DFT results

r2SCAN meta-GGA run on intermetallic Ag2Ga5 (#12) finished: first-neighbor distance r(Ga–Ga) = 2.62 Å, Ag–Ga nearest-neighbor distance = 2.65 Å
r2SCAN meta-GGA run on intermetallic Sc2Au3 (#139) finished: Sc–Au nearest-neighbor distance = 2.83 Å
r2SCAN meta-GGA run on intermetallic NiIr2 (#62) finished: Ni–Ir nearest-neighbor distance = 2.61 Å, first-neighbor distance r(Ir–Ir) = 2.62 Å
r2SCAN meta-GGA run on Ti3TaGa2C2 (titanium tantalum gallium carbide) (#156) finished: Ti–C nearest-neighbor distance = 2.10 Å, Ta–C nearest-neighbor distance = 2.18 Å, Ti–Ga nearest-neighbor distance = 2.79 Å
r2SCAN meta-GGA run on intermetallic Ca2Ag3Au (#8) finished: first-neighbor distance r(Ag–Ag) = 2.73 Å, Ag–Au nearest-neighbor distance = 2.73 Å, Ca–Au nearest-neighbor distance = 3.14 Å, Ca–Ag nearest-neighbor distance = 3.16 Å
r²SCAN+rVV10 run on K2NaGaP2 (potassium sodium gallium phosphide) (#72) finished: Ga–P nearest-neighbor distance = 2.45 Å, Na–P nearest-neighbor distance = 2.85 Å, K–P nearest-neighbor distance = 3.23 Å
r²SCAN+rVV10 run on PaI4 (C2/c) finished: Pa–I nearest-neighbor distance = 2.90 Å
r²SCAN+rVV10 run on Pb5CdTe6 (C2/m) finished: Cd–Te nearest-neighbor distance = 3.07 Å, Pb–Te nearest-neighbor distance = 3.21 Å
r2SCAN meta-GGA run on intermetallic NbPdPt (#47) finished: first-neighbor distance r(Pd–Pd) = 2.77 Å, Nb–Pd nearest-neighbor distance = 2.79 Å, Nb–Pt nearest-neighbor distance = 2.81 Å
r2SCAN meta-GGA run on Sr2AlH7 (strontium aluminum hydride) (#15) finished: Al–H nearest-neighbor distance = 1.71 Å, Sr–H nearest-neighbor distance = 2.42 Å
r2SCAN meta-GGA run on Li3ReH8 (lithium rhenium hydride) (#8) finished: Re–H nearest-neighbor distance = 1.67 Å, Li–H nearest-neighbor distance = 1.85 Å
r2SCAN meta-GGA run on Ca2NiCu4Ga3 (P-4m2) finished: Cu–Ga nearest-neighbor distance = 2.43 Å, Ni–Cu nearest-neighbor distance = 2.43 Å, Ca–Cu nearest-neighbor distance = 3.07 Å
r²SCAN+rVV10 run on BaMnSe3 (C2/c) finished: Mn–Se nearest-neighbor distance = 2.48 Å, Ba–Se nearest-neighbor distance = 3.34 Å
r2SCAN meta-GGA run on CuZrVS4 (copper zirconium vanadium sulfide) (#74) finished: Cu–S nearest-neighbor distance = 2.27 Å, V–S nearest-neighbor distance = 2.45 Å, Zr–S nearest-neighbor distance = 2.55 Å
r²SCAN+rVV10 run on Rb2GaAs2 (rubidium gallium arsenide) (#14) finished: Ga–As nearest-neighbor distance = 2.36 Å, Rb–As nearest-neighbor distance = 3.38 Å
r2SCAN meta-GGA run on Rb7Au4Br (rubidium gold bromide) (#8) finished: Rb–Au nearest-neighbor distance = 3.35 Å, Rb–Br nearest-neighbor distance = 3.43 Å
r2SCAN meta-GGA run on intermetallic Gd2RuGa6 (#225) finished: Ru–Ga nearest-neighbor distance = 2.49 Å, Gd–Ga nearest-neighbor distance = 3.11 Å
r²SCAN+U run on cubic perovskite thallium manganese fluoride finished: Mn–F nearest-neighbor distance = 2.12 Å, Tl–F nearest-neighbor distance = 3.00 Å
r²SCAN+rVV10 run on C4H9N9O5 (P-1) finished: H–N nearest-neighbor distance = 1.01 Å, C–O nearest-neighbor distance = 1.24 Å, O–N nearest-neighbor distance = 1.24 Å, C–N nearest-neighbor distance = 1.31 Å
r²SCAN+rVV10 run on RbAgPo (#194) finished: Ag–Po nearest-neighbor distance = 2.85 Å, Rb–Ag nearest-neighbor distance = 3.81 Å
r²SCAN+rVV10 run on Tl2SeBr4Cl2 (#139) finished: Se–Cl nearest-neighbor distance = 2.40 Å, Se–Br nearest-neighbor distance = 2.57 Å, Tl–Br nearest-neighbor distance = 3.56 Å
r2SCAN meta-GGA run on CrMnAs2 (chromium manganese arsenide) (#164) finished: Cr–As nearest-neighbor distance = 2.58 Å, Mn–As nearest-neighbor distance = 2.60 Å
r2SCAN meta-GGA run on NaH2As3O9 (#2) finished: H–O nearest-neighbor distance = 0.98 Å, As–O nearest-neighbor distance = 1.62 Å, Na–O nearest-neighbor distance = 2.32 Å
r2SCAN meta-GGA run on Sc2CrAuC (P4/mmm) finished: Cr–C nearest-neighbor distance = 1.93 Å, Sc–C nearest-neighbor distance = 2.29 Å, Sc–Au nearest-neighbor distance = 2.99 Å
r²SCAN+rVV10 run on Br2Cl (Cmcm) finished: Br–Cl nearest-neighbor distance = 2.43 Å, first-neighbor distance r(Br–Br) = 2.50 Å
r2SCAN meta-GGA run on intermetallic Y2CoPt (#26) finished: Co–Pt nearest-neighbor distance = 2.59 Å, Y–Co nearest-neighbor distance = 2.93 Å, Y–Pt nearest-neighbor distance = 2.94 Å
r²SCAN+rVV10 run on Sb2SiTe4 (#166) finished: Si–Te nearest-neighbor distance = 2.91 Å, Sb–Te nearest-neighbor distance = 2.99 Å
r2SCAN meta-GGA run on Li2ZnN2H2 (#60) finished: N–H nearest-neighbor distance = 1.02 Å, Li–N nearest-neighbor distance = 1.99 Å, Zn–N nearest-neighbor distance = 2.04 Å
r²SCAN+rVV10 run on BaMgBr4 (barium magnesium bromide) (#88) finished: Mg–Br nearest-neighbor distance = 2.51 Å, Ba–Br nearest-neighbor distance = 3.28 Å
r2SCAN meta-GGA run on intermetallic CaGdNi2Zn (#44) finished: Ni–Zn nearest-neighbor distance = 2.49 Å, Ca–Ni nearest-neighbor distance = 2.88 Å, Gd–Ni nearest-neighbor distance = 2.93 Å
r2SCAN meta-GGA run on Au2Zn2Sb (gold zinc antimonide) (#139) finished: Au–Zn nearest-neighbor distance = 2.62 Å, Au–Sb nearest-neighbor distance = 3.05 Å
r2SCAN meta-GGA run on intermetallic RhPd3In4 (#123) finished: Rh–In nearest-neighbor distance = 2.79 Å, Pd–In nearest-neighbor distance = 2.82 Å